Calculated properties

| formula | space group | system | theory | remark | result | experiment |
|---|---|---|---|---|---|---|
| melt-quenched amorphous Sb–Se (57 at.% Sb and 43 at.% Se) | - | - | r²SCAN+rVV10 | a learned potential made the glass | vibrational entropy (300 K) 5.54 k_B per atom; ZPVE 20.4 meV atom⁻¹ | - |
| TiNb₄Ge₃ | I4/mcm | - | DFT (r2SCAN) | - | energy above the convex hull 31 meV atom⁻¹; E_coh per atom 5.84 eV atom⁻¹; electronic DOS g(EF) 0.61 per eV per atom; bare Sommerfeld coefficient 11.44 mJ/(mol K²); density 8.07 g/cm3 | - |
| CdInSbSe | R3m | - | DFT (PBEsol) | - | lowest zone-center optical phonon frequency (negative if imaginary) 32.41 cm-1; average linear CTE at 300 K 6.386 ×10⁻⁶ K⁻¹; thermodynamic Grüneisen parameter γth at 300 K 0.686; Cp at 300 K 97.00 J/(mol K); entropy at 298.15 K 175.60 J/(mol K) | - |
| orthorhombic PbCl₂ | - | at 8 GPa | PET-OMAD-S (machine-learned potential) | - | lowest zone-center optical phonon frequency (negative if imaginary) 35.29 cm-1; average linear CTE at 300 K 16.74 ×10⁻⁶ K⁻¹; thermodynamic Grüneisen parameter γth at 300 K 2.005; Cp at 300 K 73.50 J/(mol K); entropy at 298.15 K 116.16 J/(mol K) | PbCl2 (C23, Pnma) at ambient pressure: heat capacity = 77.1 J/(mol K) (298.15 K); PbCl2 (Pnma) at ambient pressure: linear thermal expansion coefficient = 31 10⁻⁶/K (293 to 393 K); PbCl2 (orthorhombic, Pnma) at ambient pressure: standard entropy = 136 J/(mol K) (298 K) |
| La₆Mg₂₃As | Fm3̄m | - | DFT (r2SCAN) | - | energy above the convex hull 0.0 meV atom⁻¹; E_coh per atom 2.44 eV atom⁻¹; electronic DOS g(EF) 0.68 per eV per atom; bare Sommerfeld coefficient 48.0 mJ/(mol K²); density 3.10 g/cm3 | - |
| CoNiCu₂ | P3m1 | (112̄0) slab, 3.7 Å film | PBEsol+DMFT | - | electronic heat capacity coefficient 97.52 mJ/(mol K²) | - |
| HfTiCN | Pmn21 | - | PBEsol+DMFT | - | electronic heat capacity coefficient 2.664 mJ/(mol K²) | - |
| Ta₄InAlC₂ | P6̄m2 | - | DFT (r2SCAN) | - | energy above the convex hull 39 meV atom⁻¹; E_coh per atom 7.15 eV atom⁻¹; electronic DOS g(EF) 0.38 per eV per atom; bare Sommerfeld coefficient 7.20 mJ/(mol K²); density 12.41 g/cm3; formation energy with SOC -0.525 eV atom⁻¹ | - |